Crystal & Space group & System & Method & Frequency below which phonons contribute 50% of κ_L in 100 nm grains [cm-1] & Frequency below which phonons contribute 90% of κ_L in 100 nm grains [cm-1] \\
\hline
monoclinic AsSBr & P21/c, No. 14 & 300 K & r²SCAN+rVV10 & 37 & 137 \\
rhombohedral Mn2GaCr3Se8 (manganese gallium chromium selenide) & R-3m, No. 166 & 600 K & r²SCAN & 51 & 129 \\
monoclinic LaKSiSe4 & P21, No. 4 & 300 K & r²SCAN+rVV10 & 29 & 139 \\
orthorhombic YCuZrS4 (yttrium copper zirconium sulfide) & Imma, No. 74 & 300 K & r²SCAN & 50 & 177 \\
orthorhombic ScCuSrSe2S & Cmcm, No. 63 & 300 K & r²SCAN & 65 & 192 \\
rhombohedral Mg3CoCl8 (magnesium cobalt chloride) & R-3m, No. 166 & 300 K & r²SCAN+U+rVV10 & 68 & 162 \\
monoclinic TiSn9O20 (titanium tin oxide) & C2/m, No. 12 & 300 K & r²SCAN & 117 & 243 \\
cubic Ba2AuP (barium gold phosphide) & Fm-3m, No. 225 & 300 K & r²SCAN+rVV10 & 64 & 113 \\
Hg-1223 (Hg-1223) & - & 600 K & r²SCAN & 136 & 460 \\
monoclinic Ba3Hf2VO9 (barium hafnium vanadium oxide) & C2/m, No. 12 & 600 K & r²SCAN+U & 87 & 293 \\
rhombohedral Ba7Ti2Nb4O21 (barium titanium niobium oxide) & R-3m, No. 166 & 600 K & r²SCAN & 62 & 303 \\
triclinic FeCaP2O7 & P-1, No. 2 & 300 K & r²SCAN+U & 117 & 369 \\
tetragonal MgCdTe2 (magnesium cadmium telluride) & P-4m2, No. 115 & 300 K & r²SCAN+rVV10 & 37 & 82 \\
As2O3 & P21 & at 300 K & r²SCAN+rVV10 & 60 & 639 \\
monoclinic La2Te4O11 & C2/c, No. 15 & 600 K & r²SCAN & 43 & 282 \\
chalcopyrite CdSiSb2 & - & 600 K & r²SCAN+rVV10 & 44 & 109 \\